First-principles data

monoclinic ZnAs2 by r2SCAN + spin-orbit coupling (remark: The undoped crystal's own electrons and holes change the coefficient by 10 μV/K or more up to 10¹⁸ per cm³ at 600 K and up to 10¹⁹ at 900 K, and the second set's often at heavier doping and lower temperature too. Those values hang on the gap, and on giving electrons and holes the same relaxation time. r2SCAN usually makes a gap too narrow. HSE06 gives these bands a gap of 0.91 eV) -> undoped electrical conductivity over relaxation time along the best-conducting direction at 300 K 0.00016 ×10¹⁸ per Ω m s, undoped electrical conductivity over relaxation time along the best-conducting direction at 600 K 0.062 ×10¹⁸ per Ω m s, undoped electrical conductivity over relaxation time along the best-conducting direction at 900 K 0.62 ×10¹⁸ per Ω m s, σ/τ (no doping, second principal direction, T = 300 K) 5.5e-05 ×10¹⁸ per Ω m s, σ/τ (no doping, second principal direction, T = 600 K) 0.019 ×10¹⁸ per Ω m s, σ/τ (no doping, second principal direction, T = 900 K) 0.16 ×10¹⁸ per Ω m s